Simulation summary

Cu$_{2}$ScO$_{4}$ (space group I4$_{1}$/a) by r2SCAN meta-GGA (remark: In frozen waves, with the same functional and other k-points, the mode nearest to the one at 284 cm⁻¹ lies at 296, so that frequency is doubtful) → frequency-pressure slope of the highest phonon mode 4.1 cm-1/GPa, −∂ln ν/∂ln V for the topmost phonon mode 1.14, γ$_{min}$ for phonon modes with ω ≥ 50 cm-1 0.11, bulk modulus of elasticity 185 GPa
Ru$_{2}$Al$_{3}$ (space group I4/mmm) by r2SCAN meta-GGA → frequency-pressure slope of the highest phonon mode 2.9 cm-1/GPa, −∂ln ν/∂ln V for the topmost phonon mode 1.34, γ$_{min}$ for phonon modes with ω ≥ 50 cm-1 1.34, bulk modulus of elasticity 194 GPa